First-principles data

Compound, Space group, Theory, Result
Ti6N5, C2/m, DFT-r2SCAN, conventional cell volume 226.9 Å³; number of formula units Z 2
NaCaGaAs2, "Cmc21, no. 36", DFT-HSE06, conventional cell volume 453.8 Å³; number of atoms in the cell 20; volume per atom 22.69 Å³
Sb2SeTe2, "C2/m, no. 12", PET-OMAD-S+D3(BJ) (machine-learned potential), conventional cell volume 280.1 Å³; number of atoms in the cell 10; volume per atom 28.01 Å³
Zr2CoCuSn2, "P-4m2, no. 115", DFT-r2SCAN, conventional cell volume 116.2 Å³; number of atoms in the cell 6; volume per atom 19.36 Å³
L12 ScIn3, -, r2SCAN+SOC, conventional cell volume (Z = 1) 90.84 Å³
MnFeB, "Cmcm, no. 63", DFT-r2SCAN, conventional cell volume (Z = 4) 113.9 Å³
Sn3Ge8Si, "P3m1, no. 156", AM05, conventional cell volume (12 atoms) 308.4 Å³; volume per atom 25.70 Å³
CdSe, "P42/mnm, no. 136", DFT-r2SCAN, conventional cell volume (8 atoms) 242.6 Å³
LaNi2Al5, "Immm, no. 71", DFT-r2SCAN, conventional cell volume 272.0 Å³; number of formula units Z 2
Hf4AsGaN2, "P-6m2, no. 187", r2SCAN+SOC, conventional cell volume (8 atoms) 122.6 Å³
Al2Ga3N4P, "Imm2, no. 44", DFT-PBEsol, conventional cell volume (Z = 2) 250.4 Å³
CoMnSe2, "I-42d, no. 122", DFT-r2SCAN, conventional cell volume 366.7 Å³; number of atoms in the cell 16